DFT results

r2SCAN+rVV10 predicts that Pb3SnTe4 (space group Cmmm, orthorhombic) has a magnetic moment per formula unit of 0.00 μB.
r2SCAN+U gives Ra2CrTaO6 (space group Fm-3m, cubic) a M_tot of 0.00 μB per formula unit.
r²SCAN gives GdRuO4 (space group Pca21, orthorhombic) a total magnetic moment of 0.00 μB/formula unit.
rVV10 gives Fe2As (space group P4/nmm, tetragonal) a total magnetic moment of 3.34 μB/formula unit.
r²SCAN gives MoCoFe2 (space group P4/mmm, tetragonal) (remark: doubtful; another spin order may be lower) a magnetic moment of 2.63 μB per formula unit.
r2SCAN+U gives Na2PuF6 (space group Immm, orthorhombic) a total magnetic moment per formula unit of 0.00 μB.
PBE+U gives Cs2RbCr2F9 (space group P63/mmc, hexagonal) a net magnetic moment of 0.00 μB/formula unit.
PBE+U gives KCrSnO4 (space group Cc, monoclinic) a magnetic moment per formula unit of 0.00 μB.